Computed values

According to HSE06, orthorhombic Mg2VO3 (space group #71) (+1% uniaxial strain parallel to [010]) has a net magnetic moment μ of 0.00 μ_B/atom.